DFT results

crystal  symmetry  case  functional  remark  result
NpCeNa₂Cl₈  P1̄  Mössbauer hyperfine parameters of 237Np  DFT-r2SCAN  -  isomer shift against NpAl2 (Np) 30 mm/s
ZnPtLa  P6̄2m  -  DFT-r2SCAN  -  reflectance (450 nm) 37 %; reflectance (550 nm) 58 %; reflectance (633 nm) 58 %; reflectance (650 nm) 57 %
SrSnO₃ (strontium tin oxide)  Imma  under +6.75% shear between [001] and [100]  DFT-PBEsol  -  lowest optical phonon at the zone centre (negative if imaginary) 46.13 cm⁻¹; mean electronic relative permittivity 4.495; long-wavelength refractive index (mean over directions) 2.120
Sc₄Ge₂Sb  I4̄2d  -  DFT-r2SCAN  -  states at the Fermi level 0.62 per eV per atom
IrTe₂/1L GeS  -  -  r²SCAN+rVV10 with HSE06 band edges  this method failed a lab check: a barrier's change between two contacts, against spectra  electron barrier 1.67 eV; hole barrier 0.728 eV
(102)-oriented BeHgSe₂ surface  I4̄2d  outermost layer Se, subsurface Hg₂Be₂Se₂, from the bulk band edges  DFT-HSE06  -  surface ionization energy 6.14 eV
MoYN₃  Ama2  -  PET-OMAD-S (machine-learned potential)  -  volume 14.4 Å³ per atom
CrCa₃N₃  Cmcm  -  DFT-r2SCAN  -  mean phonon frequency (Ca) 213 cm-1; mean phonon frequency (Cr) 311 cm-1; mean phonon frequency (N) 431 cm-1
Ba₃(BO₃)₂ (barium orthoborate)  C2/m  -  DFT-r2SCAN  -  bulk modulus 61 GPa
RhMnBi₂O₈  Cmmm  -  DFT-r2SCAN  -  volume 12.1 Å³ per atom
FeRhAl2  I4/mmm  -  DFT-r2SCAN  -  largest atomic moment 2.16 μB; magnetisation 0.00 T; size of the spin polarisation at Fermi level 0.00 %
GaNa₃Se₃  P2₁/c  -  r²SCAN+rVV10  -  mean Bader charge (Na) 0.86 e; mean Bader charge (Ga) 1.03 e; mean Bader charge (Se) -1.20 e
CrAs2  Pnnm  -  PBEsol+DMFT  not the ground state  largest lasting moment of a d shell in the paramagnet 2.387 μB; largest instantaneous moment of a d shell 2.816 μB
SrC₂O₂N₂ (strontium cyanate)  R3c  O vacancy defect, Wyckoff position 18b at (0.17, 0.42, 0.54)  r²SCAN with HSE06 band edges  further charges may be stable  transition level above valence band (+2/+1) 0.53 eV; transition level below conduction band (+2/+1) 4.85 eV; transition level above valence band (+1/0) 2.08 eV; transition level below conduction band (+1/0) 3.30 eV; transition level above valence band (0/-1) 4.83 eV; transition level below conduction band (0/-1) 0.55 eV
MnBa₂S₃  Pnma  neutral Mn vacancy defect, pure-element reservoirs, 48-atom supercell  DFT-r2SCAN  not the ground state  formation energy 3.54 eV
Rh₄Mg₂Si₃  Cmce  -  DFT-r2SCAN  -  density 6.87 g/cm³